| Compound | Symmetry | System | Functional | Result |
|---|---|---|---|---|
| NbRhIr2 | P4/mmm | on the lattice of NbRhCo2 | DFT-PBEsol | ab-plane ρ × λ 9.176 10⁻¹⁶ Ω m²; bulk resistivity × MFP, c direction 9.856 10⁻¹⁶ Ω m² |
| HfGaAl2 | P4/mmm, no. 123 | - | DFT-PBEsol | ab-plane ρ × λ 8.834 10⁻¹⁶ Ω m²; bulk resistivity × MFP, c direction 8.644 10⁻¹⁶ Ω m²; polycrystalline Poisson's ratio ν (Hill average) 0.279; polycrystalline P-wave velocity 4.895 km/s; speed of sound (shear waves, polycrystal) 2.711 km/s; θD from the mean sound velocity 353.1 K |
| MgRhZn | I4mm, no. 107 | - | DFT (LDA) | ab-plane ρ × λ 15.98 10⁻¹⁶ Ω m²; bulk resistivity × MFP, c direction 11.04 10⁻¹⁶ Ω m² |
| MgC2 | P6/mmm, no. 191 | keeping the MgB2 lattice | DFT-PBEsol | ab-plane ρ × λ 3.934 10⁻¹⁶ Ω m²; bulk resistivity × MFP, c direction 15.68 10⁻¹⁶ Ω m² |
| Pt | Fm-3m | +1% uniaxial strain along [111] | WC | ab-plane ρ × λ 3.429 10⁻¹⁶ Ω m²; bulk resistivity × MFP, c direction 3.625 10⁻¹⁶ Ω m² |